First-principles data

Within r2SCAN and r2SCAN+rVV10, TaCs3S4 [Pnma] is found to have an electronic contribution to the dielectric constant of 3.48, a vibrational part of the static dielectric constant of 3.58, a n of 1.87, an optical birefringence of 0.016, a R (below E_g) of 0.091 and an electronic polarisability of 30.6 Å³ per formula unit.
SrTe2O6 [P312] was studied in HSE, where its electronic contribution to the dielectric constant equals 3.92, its n equals 1.98, its optical birefringence equals 0.385, its R (below E_g) equals 0.108 and its electronic polarisability equals 16.3 Å³ per formula unit.
CdCON2H4Cl2 [P-1] was studied in HSE, where its electronic contribution to the dielectric constant equals 2.80, its n equals 1.67, its optical birefringence equals 0.097, its R (below E_g) equals 0.063 and its electronic polarisability equals 12.6 Å³ per formula unit.
Cr2SeS3 [P3m1] was studied in HSE, where its electronic contribution to the dielectric constant equals 21.2, its n equals 4.60, its optical birefringence equals 2.820, its R (below E_g) equals 0.414 and its electronic polarisability equals 22.2 Å³ per formula unit.
TiAg2SrS4 [I222] was studied in r²SCAN, where its electronic contribution to the dielectric constant equals 8.17, its vibrational part of the static dielectric constant equals 8.75, its n equals 2.86, its optical birefringence equals 0.157, its R (below E_g) equals 0.232 and its electronic polarisability equals 30.8 Å³ per formula unit.
Within HSE, TbSF [P4/nmm] is found to have an electronic contribution to the dielectric constant of 5.15, a n of 2.27, an optical birefringence of 0.278, a R (below E_g) of 0.151 and an electronic polarisability of 6.78 Å³ per formula unit.
Within r2SCAN+U and HSE06, CoSr2BaO5 [I4/mcm] is found to have an electronic contribution to the dielectric constant of 4.29, a vibrational part of the static dielectric constant of 13.8, a n of 2.07, an optical birefringence of 0.143, a R (below E_g) of 0.122 and an electronic polarisability of 17.3 Å³ per formula unit.
Within HSE, 1T-VCl2 is found to have an electronic contribution to the dielectric constant of 3.37, a n of 1.84, an optical birefringence of 0.193, a R (below E_g) of 0.087 and an electronic polarisability of 6.80 Å³ per formula unit.
Within HSE, Hf2ON2 [P1] is found to have an electronic contribution to the dielectric constant of 5.98, a n of 2.45, an optical birefringence of 0.036, a R (below E_g) of 0.176 and an electronic polarisability of 9.46 Å³ per formula unit.
In experiments on AlAsO4 (trigonal, P3121), the refractive index is 1.596 (at 589.6 nm). AlAsO4 [I-4] was studied in HSE, where its electronic contribution to the dielectric constant equals 2.24, its n equals 1.50, its optical birefringence equals 0.006, its R (below E_g) equals 0.040 and its electronic polarisability equals 6.82 Å³ per formula unit.
ZrP2O7 [Pa-3] was studied in r²SCAN (remark: has imaginary modes), where its electronic contribution to the dielectric constant equals 2.74, its n equals 1.66, its optical birefringence equals 0.000, its R (below E_g) equals 0.061, its electronic polarisability equals 13.3 Å³ per formula unit and its max. polar LO freq. equals 1277 cm-1.
VCl3 [P-1] was studied in r2SCAN+U+rVV10 and HSE06, where its electronic contribution to the dielectric constant equals 3.62, its vibrational part of the static dielectric constant equals 2.02, its n equals 1.90, its optical birefringence equals 0.224, its R (below E_g) equals 0.097 and its electronic polarisability equals 10.3 Å³ per formula unit.
BaMn3C4O12 [R32] was studied in r2SCAN+U and HSE06 (remark: has imaginary modes), where its electronic contribution to the dielectric constant equals 2.89, its n equals 1.70, its optical birefringence equals 0.180, its R (below E_g) equals 0.067, its electronic polarisability equals 21.8 Å³ per formula unit and its max. polar LO freq. equals 1595 cm-1.
When CrCl3 (C2/m) is measured, the refractive index is 2 (at 589 nm, only one index listed). CrCl3 [C2/m] was studied in r2SCAN+U+rVV10 and HSE06, where its electronic contribution to the dielectric constant equals 3.70, its vibrational part of the static dielectric constant equals 1.28, its n equals 1.92, its optical birefringence equals 0.235, its R (below E_g) equals 0.100 and its electronic polarisability equals 10.1 Å³ per formula unit.
Re2CoSr4O12 [R-3m] was studied in HSE, where its electronic contribution to the dielectric constant equals 4.67, its n equals 2.16, its optical birefringence equals 0.027, its R (below E_g) equals 0.135 and its electronic polarisability equals 31.2 Å³ per formula unit.
Within r2SCAN and r2SCAN+rVV10, Er2BaSe4 [Pnma] is found to have an electronic contribution to the dielectric constant of 6.23, a vibrational part of the static dielectric constant of 8.11, a n of 2.50, an optical birefringence of 0.077, a R (below E_g) of 0.183 and an electronic polarisability of 29.7 Å³ per formula unit.
C5H9LuN2O8 [C222_1] was studied in HSE, where its electronic contribution to the dielectric constant equals 2.45, its n equals 1.57, its optical birefringence equals 0.066, its R (below E_g) equals 0.049 and its electronic polarisability equals 19.2 Å³ per formula unit.
Within r²SCAN, Li2Sn(OH)6 [P21/c] is found to have an electronic contribution to the dielectric constant of 2.63, a vibrational part of the static dielectric constant of 3.01, a n of 1.62, an optical birefringence of 0.024, a R (below E_g) of 0.056 and an electronic polarisability of 10.7 Å³ per formula unit.
As measured, GeS2 (Fdd2) has a refractive index of 2.3 (orthorhombic, single crystal, greatest principal value, yellow light). Within HSE, orthorhombic GeS2 [Fdd2] is found to have an electronic contribution to the dielectric constant of 4.63, a n of 2.15, an optical birefringence of 0.186, a R (below E_g) of 0.134 and an electronic polarisability of 9.94 Å³ per formula unit.
GaScSr2S5 [Cmc2_1] was studied in HSE, where its electronic contribution to the dielectric constant equals 5.14, its n equals 2.27, its optical birefringence equals 0.092, its R (below E_g) equals 0.150 and its electronic polarisability equals 28.6 Å³ per formula unit.
CuZn3O(PO4)2 [C2/m] was studied in HSE, where its electronic contribution to the dielectric constant equals 3.15, its n equals 1.77, its optical birefringence equals 0.042, its R (below E_g) equals 0.078 and its electronic polarisability equals 16.5 Å³ per formula unit.
Within r²SCAN, Ho2O2Se [P-3m1] is found to have an electronic contribution to the dielectric constant of 5.10, a vibrational part of the static dielectric constant of 8.06, a n of 2.26, an optical birefringence of 0.001, a R (below E_g) of 0.149 and an electronic polarisability of 11.7 Å³ per formula unit.
Within HSE, ZrCu2BaS4 [I222] is found to have an electronic contribution to the dielectric constant of 5.62, a n of 2.37, an optical birefringence of 0.132, a R (below E_g) of 0.165 and an electronic polarisability of 28.0 Å³ per formula unit.
Within HSE, Cu3V2O8 [P21/c] is found to have an electronic contribution to the dielectric constant of 4.58, a n of 2.14, an optical birefringence of 0.210, a R (below E_g) of 0.132 and an electronic polarisability of 19.4 Å³ per formula unit.
Experiment gives TiO2 (phase not stated) a refractive index of 2.56. Experiment gives TiO2 (rutile, P42/mnm) an electronic permittivity of 7.37 (weighted mean over directions) and a size of the birefringence of 0.287 (visible). TiO2-II [Pbcn] was studied in r²SCAN, where its electronic contribution to the dielectric constant equals 6.69, its vibrational part of the static dielectric constant equals 58.1, its n equals 2.59, its optical birefringence equals 0.251, its R (below E_g) equals 0.196 and its electronic polarisability equals 4.79 Å³ per formula unit.
Experiment gives Al4SrO7 (C2/c) a refractive index of 1.614 (at 589 nm, least principal value). Within r²SCAN, Al4SrO7 [C2/c] is found to have an electronic contribution to the dielectric constant of 2.66, a vibrational part of the static dielectric constant of 4.53, a n of 1.63, an optical birefringence of 0.034, a R (below E_g) of 0.057 and an electronic polarisability of 13.4 Å³ per formula unit.
Within PBEsol+U, on the structure from r2SCAN, Mo2Ca3O7 [Cmc2_1] is found to have an electronic contribution to the dielectric constant of 5.84.
Experimentally, CrBaO4 (hashemite, Pnma) has a refractive index of 1.96 (at 589 nm, orthorhombic). Within HSE, CrBaO4 [P2_1/c] is found to have an electronic contribution to the dielectric constant of 3.22, a n of 1.79, an optical birefringence of 0.078, a R (below E_g) of 0.081 and an electronic polarisability of 9.87 Å³ per formula unit.
Sm3BO3S3 [P-1] was studied in r²SCAN, where its electronic contribution to the dielectric constant equals 5.41, its vibrational part of the static dielectric constant equals 9.54, its n equals 2.33, its optical birefringence equals 0.069, its R (below E_g) equals 0.159 and its electronic polarisability equals 24.7 Å³ per formula unit.
Within r2SCAN and r2SCAN+rVV10, SiAsS3 [C2/m] (remark: has imaginary modes) is found to have an electronic contribution to the dielectric constant of 7.22, a n of 2.69, an optical birefringence of 0.886, a R (below E_g) of 0.209, an electronic polarisability of 18.0 Å³ per formula unit and a max. polar LO freq. of 583 cm-1.
Within r2SCAN and r2SCAN+rVV10, AlAgP2S6 [C2] is found to have an electronic contribution to the dielectric constant of 6.07, a vibrational part of the static dielectric constant of 3.83, a n of 2.46, an optical birefringence of 0.583, a R (below E_g) of 0.179 and an electronic polarisability of 30.5 Å³ per formula unit.
Cs2KMoF6 [Fm-3m] was studied in r2SCAN+U and HSE06, where its electronic contribution to the dielectric constant equals 2.24, its vibrational part of the static dielectric constant equals 4.96, its n equals 1.50, its optical birefringence equals 0.000, its R (below E_g) equals 0.039 and its electronic polarisability equals 13.7 Å³ per formula unit.